When Cu3Au-type InMg3 is calculated with PBEsol with the coupling to phonons, the Sommerfeld coefficient is 5.28 mJ/(mol K²).
We ran PBEsol with the coupling to phonons on CaSrBa2 (Fm-3m, cubic) and found that its Sommerfeld coefficient is 18.45 mJ/(mol K²).
When ScTh2 (I4/mmm, tetragonal) is calculated with PBEsol with the coupling to phonons, the Sommerfeld coefficient is 13.18 mJ/(mol K²).
When AlCoTcSi (F-43m, cubic) is calculated with PBEsol with the coupling to phonons, the Sommerfeld coefficient is 5.20 mJ/(mol K²).
When SnSc2I2 (R-3m, rhombohedral) is calculated with PBEsol with the coupling to phonons, the Sommerfeld coefficient is 4.42 mJ/(mol K²).
We ran PBEsol with the coupling to phonons on ZrCd (P4/nmm) and found that its Sommerfeld coefficient is 5.11 mJ/(mol K²).
We ran PBEsol with the coupling to phonons on LuGaI (P-3m1) and found that its Sommerfeld coefficient is 2.07 mJ/(mol K²).
When AuPbBi (I4mm) is calculated with PBEsol with the coupling to phonons, the Sommerfeld coefficient is 6.11 mJ/(mol K²).
We ran PBEsol with the coupling to phonons on Zr2H (Pn-3m, cubic) and found that its Sommerfeld coefficient is 10.01 mJ/(mol K²).
When Be2Pt3Sr (P6/mmm, hexagonal) is calculated with PBEsol with the coupling to phonons, the Sommerfeld coefficient is 5.38 mJ/(mol K²).
When CaSr2Ra (Fm-3m, cubic) is calculated with PBEsol with the coupling to phonons, the Sommerfeld coefficient is 8.55 mJ/(mol K²).
We ran PBEsol with the coupling to phonons on ZnRh2B2 (I4/mmm, tetragonal) and found that its Sommerfeld coefficient is 3.34 mJ/(mol K²).